Calculated properties

Gd5Ni6Ga11 (space group Cmmm) was studied in PBE+U (remark: another spin order may be lower), where its magnetic moment equals 35.84 μB per formula unit. Within HSE06, NiRhAg4 (space group I422, tetragonal) (remark: another spin order may be lower) is found to have a magnetic moment of 1.40 μB per formula unit. Ni3Pd (space group P2/m) was studied in r2SCAN, where its magnetic moment equals 2.7 μB per formula unit. AlP (space group Aem2) was studied in r2SCAN, where its magnetic moment equals 0.00 μB per formula unit. IrOs2PaB2 (space group Cmmm, orthorhombic) was studied in PBEsol, where its magnetic moment equals 0.00 μB per formula unit. Hg7Dy (space group I4/mmm, tetragonal) was studied in r2SCAN (remark: 4f moments left out), where its magnetic moment equals 0.00 μB per formula unit. ZrCr2SbO8 (space group Cmmm, orthorhombic) was studied in r²SCAN+U, where its magnetic moment equals 5.00 μB per formula unit. Within r²SCAN+rVV10, Ga2HfSe4 (space group R3m) is found to have a magnetic moment of 0.00 μB per formula unit. Rh3La3Si2 (space group Pnma, orthorhombic) was studied in r2SCAN, where its magnetic moment equals 0.00 μB per formula unit. Pd5Mn (space group Cmmm, orthorhombic) was studied in r2SCAN, where its magnetic moment equals 5.63 μB per formula unit. Within r2SCAN, MoNbLu2C4 (space group R-3m, rhombohedral) is found to have a magnetic moment of 0.00 μB per formula unit. Zr5K4O12 (space group P-3m1, trigonal) was studied in HSE06, where its magnetic moment equals 0.00 μB per formula unit. Mo4YN5 (space group Pmma, orthorhombic) was studied in r2SCAN, where its magnetic moment equals 0.00 μB per formula unit. Nb2Zn2Se5 (space group Pca21, orthorhombic) was studied in r²SCAN+rVV10, where its magnetic moment equals 0.00 μB per formula unit. Within HSE06, Cu4NiCo (space group P3m1, trigonal) (remark: another spin order may be lower) is found to have a magnetic moment of 2.70 μB per formula unit. CoCu (space group P-6m2) was studied in LDA, where its magnetic moment equals 1.49 μB per formula unit.